Computed values

Ag2CdGeTe4 [Pc] by r2SCAN -> unit cell volume (16 atoms) 516.5 Å³, volume per atom 32.28 Å³
CuCoAl2 [I4/mmm] by PBE -> unit cell volume (Z = 4) 198.7 Å³, volume per atom 12.42 Å³